Computed values

Calculations on Zr6TaRh5 [Immm, orthorhombic] with DFT (r2SCAN) yield an interband imaginary permittivity ε″ at 0.5 eV of 99, an interband imaginary permittivity ε″ at 0.75 eV of 65, an interband imaginary permittivity ε″ at 1 eV of 50, an interband imaginary permittivity ε″ at 1.25 eV of 43, an interband imaginary permittivity ε″ at 1.5 eV of 33 and an interband imaginary permittivity ε″ at 2 eV of 22.
Calculations on BiNbSe [C2/m, monoclinic] with DFT (r2SCAN) yield a mean Bader basin volume V_Bader of Bi of 31.5 Å3, a mean Bader basin volume V_Bader of Nb of 15.7 Å3 and a mean Bader basin volume V_Bader of Se of 25.0 Å3.
Calculations on Al vacancy in ZnAlPSe [R3m] with r2SCAN with HSE06 band edges (remark: further charges may be stable) yield a no. of unpaired e⁻ (charge +3) of 0.00, a no. of unpaired e⁻ (charge +2) of 1, a no. of unpaired e⁻ (charge -1) of 2, a no. of unpaired e⁻ (charge -2) of 1 and a no. of unpaired e⁻ (charge -3) of 0.00.
With PET-OMAD-S (machine-learned potential), we obtain for CuTl3Sb2Te2 [P-4m2, tetragonal] an E_f of 0.05 eV/atom.